DFT results

| Formula | Space group | Theory | Result |
|---|---|---|---|
| LaYCo4B4 | P4/mmm, tetragonal | r2SCAN | electrons per atom (filled shells, La 5d) 2.1; band centre from the Fermi level (filled shells, La 5d) -2.90 eV; electrons per atom (filled shells, La 4f) 0.2; band centre from the Fermi level (filled shells, La 4f) -2.05 eV; electrons per atom (filled shells, Y 4d) 2.0; band centre from the Fermi level (filled shells, Y 4d) -3.29 eV |
| Ti8AlSb2 | C2/m, monoclinic | r2SCAN | electrons per atom (filled shells, Ti 3d) 3.0; band centre from the Fermi level (filled shells, Ti 3d) -1.33 eV; electrons per atom (filled shells, Al 3p) 2.7; band centre from the Fermi level (filled shells, Al 3p) -2.40 eV; electrons per atom (filled shells, Sb 5s) 1.6; band centre from the Fermi level (filled shells, Sb 5s) -10.37 eV |
| PuHCl5 | C2/c, monoclinic | r²SCAN+rVV10 | electrons per atom (filled shells, Pu 6d) 2.1; electrons per atom (filled shells, Pu 5f) 5.0; band centre from the valence band top (filled shells, Pu 5f) -1.07 eV; electrons per atom (filled shells, H 1s) 0.5; band centre from the valence band top (filled shells, H 1s) -5.73 eV; electrons per atom (filled shells, Cl 3p) 5.2 |
| ZrV3O9 | Cc, monoclinic | r²SCAN+U | electrons per atom (filled shells, Zr 4d) 1.7; band centre from the valence band top (filled shells, Zr 4d) -5.22 eV; electrons per atom (filled shells, V 3d) 2.9; band centre from the valence band top (filled shells, V 3d) -5.18 eV; electrons per atom (filled shells, O 2p) 4.8; band centre from the valence band top (filled shells, O 2p) -4.34 eV |
| NbNi14Cu | P4/mmm, tetragonal | r2SCAN | electrons per atom (filled shells, Nb 4d) 4.5; band centre from the Fermi level (filled shells, Nb 4d) -3.59 eV; electrons per atom (filled shells, Ni 3d) 8.8; band centre from the Fermi level (filled shells, Ni 3d) -2.19 eV; electrons per atom (filled shells, Cu 3d) 9.7; band centre from the Fermi level (filled shells, Cu 3d) -2.82 eV |
| V4O7F5 | P1, triclinic | r²SCAN+U | electrons per atom (filled shells, V 3d) 2.8; band centre from the valence band top (filled shells, V 3d) -4.53 eV; electrons per atom (filled shells, O 2p) 4.6; band centre from the valence band top (filled shells, O 2p) -3.62 eV; electrons per atom (filled shells, F 2p) 5.6; band centre from the valence band top (filled shells, F 2p) -4.46 eV |
| Ba2NiPt6P | R-3m | r2SCAN | electrons per atom (filled shells, Ba 5p) 6.0; band centre from the Fermi level (filled shells, Ba 5p) -13.31 eV; electrons per atom (filled shells, Ni 3d) 8.7; band centre from the Fermi level (filled shells, Ni 3d) -1.84 eV; electrons per atom (filled shells, Pt 5d) 9.1; band centre from the Fermi level (filled shells, Pt 5d) -3.14 eV |
| Sr2P2Se6 | P2_1/c, monoclinic | r²SCAN+rVV10 | electrons per atom (filled shells, P 3p) 3.0; electrons per atom (filled shells, Se 4p) 4.7; band centre from the valence band top (filled shells, Se 4p) -1.88 eV |
| RaYCuCoO5 | P4/nmm, tetragonal | r²SCAN+U | electrons per atom (filled shells, Y 4d) 1.2; band centre from the valence band top (filled shells, Y 4d) -3.09 eV; electrons per atom (filled shells, Cu 3d) 9.2; band centre from the valence band top (filled shells, Cu 3d) -3.66 eV; electrons per atom (filled shells, Co 3d) 6.9; band centre from the valence band top (filled shells, Co 3d) -4.45 eV |
| La2PdN | Cmcm, orthorhombic | r2SCAN | electrons per atom (filled shells, N 2p) 3.9; band centre from the Fermi level (filled shells, N 2p) -2.85 eV |
| C34H24N6O10Zn2 | P-1 | r²SCAN+rVV10 | electrons per atom (filled shells, N 2p) 3.6; band centre from the valence band top (filled shells, N 2p) -3.95 eV; electrons per atom (filled shells, H 1s) 0.6; band centre from the valence band top (filled shells, H 1s) -6.09 eV; electrons per atom (filled shells, Zn 3d) 10; band centre from the valence band top (filled shells, Zn 3d) -4.09 eV |
| NdPtGa | Pnma | r2SCAN | electrons per atom (filled shells, Nd 5d) 2.2; band centre from the Fermi level (filled shells, Nd 5d) -2.70 eV; electrons per atom (filled shells, Pt 5d) 8.9; band centre from the Fermi level (filled shells, Pt 5d) -3.55 eV; electrons per atom (filled shells, Ga 4s) 1.2; band centre from the Fermi level (filled shells, Ga 4s) -6.62 eV |
| Sr2Ni7P4 | Pmn2_1, orthorhombic | r2SCAN | electrons per atom (filled shells, Ni 3d) 8.9; band centre from the Fermi level (filled shells, Ni 3d) -2.25 eV; electrons per atom (filled shells, P 3p) 4.1; band centre from the Fermi level (filled shells, P 3p) -4.75 eV |
| Ag2MnInSe4 | I-4, tetragonal | r²SCAN+rVV10 | electrons per atom (filled shells, In 5p) 1.6; electrons per atom (filled shells, Se 4p) 4.8; band centre from the Fermi level (filled shells, Se 4p) -2.78 eV |
| Nb14VMo | P4/mmm, tetragonal | r2SCAN | electrons per atom (filled shells, Nb 4d) 4.2; band centre from the Fermi level (filled shells, Nb 4d) -1.72 eV; electrons per atom (filled shells, V 3d) 3.7; band centre from the Fermi level (filled shells, V 3d) -1.40 eV; electrons per atom (filled shells, Mo 4d) 5.2; band centre from the Fermi level (filled shells, Mo 4d) -1.91 eV |
| C10H5F4MnO2 | P-1 | r²SCAN+rVV10 | electrons per atom (filled shells, Mn 3d) 5.8; band centre from the valence band top (filled shells, Mn 3d) -1.70 eV; electrons per atom (filled shells, H 1s) 0.7; band centre from the valence band top (filled shells, H 1s) -6.61 eV; electrons per atom (filled shells, C 2p) 2.5; band centre from the valence band top (filled shells, C 2p) -5.27 eV |
| ZnGa6Al | C2/m | r2SCAN | electrons per atom (filled shells, Zn 3d) 9.9; band centre from the Fermi level (filled shells, Zn 3d) -7.84 eV; electrons per atom (filled shells, Ga 4s) 1.2; band centre from the Fermi level (filled shells, Ga 4s) -5.77 eV; electrons per atom (filled shells, Ga 4p) 2.0; band centre from the Fermi level (filled shells, Ga 4p) -3.77 eV |
| Fe3CoAs4 | Pm, monoclinic | r2SCAN | electrons per atom (filled shells, Fe 3d) 6.9; band centre from the Fermi level (filled shells, Fe 3d) -2.59 eV; electrons per atom (filled shells, Co 3d) 8.0; band centre from the Fermi level (filled shells, Co 3d) -2.07 eV; electrons per atom (filled shells, As 4s) 1.7; band centre from the Fermi level (filled shells, As 4s) -12.02 eV |
| Pd2Pt5Sn | Pbam, orthorhombic | r2SCAN | electrons per atom (filled shells, Pd 4d) 9.3; band centre from the Fermi level (filled shells, Pd 4d) -2.91 eV; electrons per atom (filled shells, Pt 5d) 9.0; band centre from the Fermi level (filled shells, Pt 5d) -3.14 eV; electrons per atom (filled shells, Sn 5s) 1.3; band centre from the Fermi level (filled shells, Sn 5s) -8.70 eV |
| HfZr2Ni4As4 | Pm | r2SCAN | electrons per atom (filled shells, Hf 5d) 3.1; band centre from the Fermi level (filled shells, Hf 5d) -3.31 eV; electrons per atom (filled shells, Zr 4d) 3.2; band centre from the Fermi level (filled shells, Zr 4d) -3.05 eV; electrons per atom (filled shells, Ni 3d) 8.9; band centre from the Fermi level (filled shells, Ni 3d) -2.28 eV |
| C6H24F6N2O2Sn | C2/m, monoclinic | r²SCAN+rVV10 | electrons per atom (filled shells, N 2p) 3.8; band centre from the valence band top (filled shells, N 2p) -6.36 eV; electrons per atom (filled shells, H 1s) 0.7; band centre from the valence band top (filled shells, H 1s) -4.79 eV; electrons per atom (filled shells, Sn 5s) 0.5; band centre from the valence band top (filled shells, Sn 5s) -5.90 eV |
| Cs2Ca2NpO6 | C2/m, monoclinic | r²SCAN+U | electrons per atom (filled shells, Cs 5p) 5.9; band centre from the valence band top (filled shells, Cs 5p) -7.60 eV; electrons per atom (filled shells, Np 6d) 1.7; band centre from the valence band top (filled shells, Np 6d) -2.67 eV; electrons per atom (filled shells, Np 5f) 3.5; band centre from the valence band top (filled shells, Np 5f) -1.06 eV |
| CH6Cl6N3Sb | P2_1/c, monoclinic | r²SCAN+rVV10 | electrons per atom (filled shells, Sb 5s) 1.3; band centre from the valence band top (filled shells, Sb 5s) -10.35 eV; electrons per atom (filled shells, Sb 5p) 1.4; band centre from the valence band top (filled shells, Sb 5p) -4.16 eV; electrons per atom (filled shells, C 2p) 1.8; band centre from the valence band top (filled shells, C 2p) -5.90 eV |
| Mg8Pt2Cu | C2/m, monoclinic | r2SCAN | electrons per atom (filled shells, Pt 5d) 9.5; band centre from the Fermi level (filled shells, Pt 5d) -3.41 eV; electrons per atom (filled shells, Cu 3d) 9.9; band centre from the Fermi level (filled shells, Cu 3d) -3.14 eV |